Calculated properties

CuAuTe2Se2 (space group P2/c) was studied in r²SCAN, where its interband threshold energy E$_{ib}$ equals 0.30 eV, its solar absorptance of an opaque sample equals 50 %, its visible light transmittance of a 10 nm film equals 28 %, its bandwidth of hyperbolic dispersion equals 0.00 eV and its mean interband ε″ (800–2500 nm) equals 25.

Ge (space group I4/mmm) was studied in r²SCAN, where its interband threshold energy E$_{ib}$ equals 0.34 eV, its solar absorptance of an opaque sample equals 58 %, its visible light transmittance of a 10 nm film equals 27 %, its bandwidth of hyperbolic dispersion equals 0.00 eV and its mean interband ε″ (800–2500 nm) equals 2.3.